Computed values

[r²SCAN shifted to the HSE06 gap] Cr3Na3NiS8 [#166]: refractive index perpendicular to the c axis at 589 nm = 2.98, index of refraction for c-polarized light (589 nm) = 2.52
[r²SCAN shifted to the HSE06 gap] AlBa2O6Ru [#166]: refractive index perpendicular to the c axis at 589 nm = 2.39, index of refraction for c-polarized light (589 nm) = 2.58
[r²SCAN+rVV10 shifted to the HSE06 gap] AgCl5LiY [#15]: principal refractive index at 589 nm (axis inclined 23° to c) = 1.77, refractive index at 589 nm for light polarized along b = 1.80, n(589 nm) at 43° from the a axis = 1.82
[r²SCAN shifted to the HSE06 gap] Cd2PaNpO8 [Cmmm]: refractive index na at 589 nm = 2.28, refractive index at 589 nm for light polarized along b = 2.09, index of refraction for c-polarized light (589 nm) = 2.37
[r²SCAN+U+rVV10 shifted to the HSE06 gap] CoCl2·4H2O [P21/c]: n(589 nm) at 18° from the a axis = 1.63, refractive index at 589 nm for light polarized along b = 1.64, principal refractive index at 589 nm (axis inclined 38° to c) = 1.68
[r²SCAN+rVV10 shifted to the HSE06 gap] Ag3P2Rb3 [#166]: refractive index perpendicular to the c axis at 589 nm = 3.39, index of refraction for c-polarized light (589 nm) = 2.87
[r²SCAN+U shifted to the HSE06 gap] FeO6Ra2W [#139]: refractive index perpendicular to the c axis at 589 nm = 2.32, index of refraction for c-polarized light (589 nm) = 2.27
[r²SCAN+rVV10 shifted to the HSE06 gap] C16H12O5Zn [#13]: refractive index (589 nm, nearly ⊥ ab plane) = 1.62, refractive index at 589 nm for light polarized along b = 2.15, n(589 nm) at 5° from the a axis = 2.62
[r²SCAN+rVV10 shifted to the HSE06 gap] C5H4Cl2Cu3N3 [#11]: refractive index at 589 nm for light polarized almost perpendicular to the bc plane = 1.85, refractive index at 589 nm for light polarized along b = 2.22, principal refractive index at 589 nm (axis inclined 6° to c) = 2.37
[r²SCAN shifted to the HSE06 gap with spin–orbit coupling] Bi2OS2 [#12]: n(589 nm) at 19° from the a axis = 3.35, principal refractive index at 589 nm (axis inclined 32° to c) = 3.46, refractive index at 589 nm for light polarized along b = 3.80
[r²SCAN shifted to the HSE06 gap] BaCaF6Zn [#74]: refractive index na at 589 nm = 1.49, refractive index at 589 nm for light polarized along b = 1.52, index of refraction for c-polarized light (589 nm) = 1.50
[r²SCAN+U shifted to the HSE06 gap] VSb3(PO4)6 [R3]: refractive index perpendicular to the c axis at 589 nm = 1.68, index of refraction for c-polarized light (589 nm) = 1.67
[DFT-r2SCAN] MoRuCo [P63/mmc] (remark: doubtful: two programs disagree under PBEsol): 589 nm refractive index = 5.219, imaginary refractive index (589 nm) = 5.219, imaginary refractive index (193 nm) = 2.787
[r²SCAN shifted to the HSE06 gap] CrS4Tm2 [#29]: refractive index na at 589 nm = 3.41, refractive index at 589 nm for light polarized along b = 1.80, index of refraction for c-polarized light (589 nm) = 2.67
[r²SCAN+U shifted to the HSE06 gap] CrO(PO4) [Cc]: n(589 nm) at 24° from the a axis = 1.89, principal refractive index at 589 nm (axis inclined 35° to c) = 1.95, refractive index at 589 nm for light polarized along b = 1.97
[r²SCAN+U+rVV10 shifted to the HSE06 gap] MnO2 [R-3m]: refractive index perpendicular to the c axis at 589 nm = 2.81, index of refraction for c-polarized light (589 nm) = 2.23; vs experiment: MnO2 (phase not stated): refractive index 2.4; MnO2 (pyrolusite, P42/mnm): refractive index 2.4 (at 589 nm)
[r²SCAN+U+rVV10 shifted to the HSE06 gap] C2H14CuF8N2O4V2 [#2]: refractive index at 589 nm for light polarized at 14° to b = 1.52, n(589 nm) at 30° from the a axis = 1.57, principal refractive index at 589 nm (axis inclined 12° to c) = 1.69
[r²SCAN shifted to the HSE06 gap] CaY2BiO6 [R3]: refractive index perpendicular to the c axis at 589 nm = 2.35, index of refraction for c-polarized light (589 nm) = 2.13
[r²SCAN+rVV10 shifted to the HSE06 gap] L-FOSb: refractive index na at 589 nm = 1.94, refractive index at 589 nm for light polarized along b = 2.17, index of refraction for c-polarized light (589 nm) = 1.94
[r²SCAN+U+rVV10 shifted to the HSE06 gap] ClCoMoO4 [#129]: refractive index perpendicular to the c axis at 589 nm = 2.20, index of refraction for c-polarized light (589 nm) = 2.36
[r²SCAN shifted to the HSE06 gap] LuZrF7 [P21]: refractive index na at 589 nm = 1.49, refractive index at 589 nm for light polarized along b = 1.49, index of refraction at 589 nm for light polarized perpendicular to the ab-plane = 1.50
[r²SCAN+rVV10 shifted to the HSE06 gap] Br4FrNbO [#5]: refractive index at 589 nm for light polarized along b = 2.02, refractive index (589 nm, nearly ⊥ ab plane) = 2.28, n(589 nm) at 8° from the a axis = 2.41
[r²SCAN shifted to the HSE06 gap] Li6MoN4 [#137]: refractive index perpendicular to the c axis at 589 nm = 2.43, index of refraction for c-polarized light (589 nm) = 2.23
[r²SCAN shifted to the HSE06 gap] Ca2CuLa2O12Ti3 [#123]: refractive index perpendicular to the c axis at 589 nm = 2.31, index of refraction for c-polarized light (589 nm) = 2.16